r²SCAN gives Li3Ba3Cu4N4 (Immm) a cell volume V (28 atoms) of 529.5 Å³ and a volume per atom of 18.91 Å³.
PBE+D3 gives orthorhombic Au2 Br5 Cs2 F1 (#42) a cell volume V (40 atoms) of 1328 Å³.
PBE gives tetragonal C1 N1 Na1 O1 (#82) a cell volume V of 605.4 Å³, a number of formula units Z of 8 and a volume per atom of 18.92 Å³.
r²SCAN gives tetragonal Al5 Ta1 Ti4 (#123) a cell volume V (10 atoms) of 161.6 Å³.
PET-OMat-S+D3(BJ) (machine-learned potential) gives rhombohedral Cd1 Hg1 Se1 Te1 (#160) a cell volume V (hexagonal axes) of 384.9 Å³ and a number of formula units Z of 3.
HSE06 predicts that alpha-cristobalite GeO2 (P41212) has a cell volume V of 187.4 Å³, a number of formula units Z of 4 and a volume per atom of 15.62 Å³.
r²SCAN gives monoclinic Al1 Ga1 K2 S4 (#5) a cell volume V of 431.8 Å³, a number of formula units Z of 2 and a volume per atom of 26.99 Å³.
r²SCAN gives tetragonal Ba1 Ni1 P2 Ti1 (#119) a cell volume V (Z = 2) of 202.0 Å³.